Ag2SnSTe2 (Cmc21); HISS; unit cell volume (24 atoms): 722.5 Å³
rhombohedral Zn₁₂CuTlS₁₄ (R3, rhombohedral); r2SCANh; conventional cell volume (hexagonal axes): 1675 Å³; number of formula units Z: 3; volume per atom: 19.94 Å³
Hf5Co2Bi2 (Cmce); r²SCAN; unit-cell volume: 762.5 Å³; number of atoms in the cell: 36
monoclinic Ga₃CoO₆ (P2₁/m, monoclinic); r²SCAN; volume of the conventional unit cell: 201.8 Å³; number of formula units Z: 2; volume per atom: 10.09 Å³
cubic PdCdLi₂ (Fm3̄m, cubic); r²SCAN; unit cell volume (16 atoms): 240.0 Å³
tetragonal CdY₂La (P4/mmm, tetragonal); r2SCAN+D3(BJ)-ATM; cell volume V (Z = 1): 121.5 Å³; volume per atom: 30.36 Å³
tetragonal Hf₃LiN₄ (I4/mmm, tetragonal); r2SCAN+rVV10; conventional cell volume: 176.8 Å³; number of atoms in the cell: 16
hexagonal MgSnSeTe (P6₃mc, hexagonal); rev-vdW-DF2; volume of the unit cell (Z = 2): 251.6 Å³